Computed values

Q: What does r2SCAN+U+rVV10 shifted to the HSE06 gap give for ScCrO2Br2 in Pmm2?
A: The long-wavelength limit of the optical refractive index n∞ is 2.04, the ε∞ is 4.18, the RI at 589 nm is 2.12, the birefringence Δn at long wavelengths is 0.178, the double refraction for 589 nm light is 0.188 and the Abbe no. is 19.

Task: estimate the DFT (r2SCAN) result for MoRu3 in Pmmn.
Answer: ε″ (interband, 3 eV) 36 and ε″ (interband, 5 eV) 11

Task: estimate the DFT (r2SCAN) result for Hf3Rh4In in R-3m.
Answer: formation energy per atom -0.88 eV per atom

Q: What does r2SCAN with HSE06 band edges give for the point defect N_O in SrTe3O8 in P4_2/m (Wyckoff site 4j, x = 0.32, y = 0.95, z = 0, optimal growth conditions for forming the defect) (remark: further charges may be stable)?
A: The defect formation energy at mid-gap is 3.71 eV.

Task: estimate the DFT (r2SCAN) result for Gd2MoO3(SeO3)3 in P-1 (remark: without LO-TO splitting).
Answer: highest Γ-point phonon frequency 937 1/cm

Task: estimate the MS-B86bl result for Mg5Au in P4/mmm.
Answer: formation energy per atom -0.22 eV per atom

Q: What does DFT (r2SCAN) give for LaZrPd2Sb2 in P-3m1?
A: The absolute value of the spin moment μS at the Zr site (SOC included) is 0.26 Bohr magnetons.

Task: estimate the DFT (r2SCAN) result for Mg2PtIn in P6_3/mmc.
Answer: Pt 5d partial density of states at the Fermi level per eV per Pt atom 0.15, In 5s partial density of states at the Fermi level per eV per In atom 0.057 and In 5p partial density of states at the Fermi level per eV per In atom 0.60

Task: estimate the DFT (r2SCAN) result for CaMg12Zn5 in Immm.
Answer: intensity reflection coefficient at 450 nm 82 %, intensity reflection coefficient at 550 nm 81 %, intensity reflection coefficient at 633 nm 82 % and intensity reflection coefficient at 650 nm 82 %

Q: What does DFT (r2SCAN) give for CaEuPd4Tl2 in P-6m2?
A: The main component Vzz of the EFG tensor at Ca is -1.46 ×10²¹ V/m², the EFG asymmetry parameter η at the Ca site is 0.00, the size of the Ca NMR quadrupolar coupling CQ is 1.44 MHz, the Ca NQR frequency ν_NQR (highest line) is 0.309 MHz, the main component Vzz of the EFG tensor at Eu is -7.04 ×10²¹ V/m² and the EFG asymmetry parameter η at the Eu site is 0.00.

Q: What does r2SCAN with HSE06 band edges give for the point defect F_i in SrCuSF in P4/nmm (defect formation energy minimized over growth conditions) (remark: further charges may be stable)?
A: The defect formation energy at mid-gap is 1.31 eV.

Task: estimate the r2SCAN+rVV10 result for AuIn2Bi in P-3m1.
Answer: shear modulus 16.7 GPa and Young's modulus E 45.3 GPa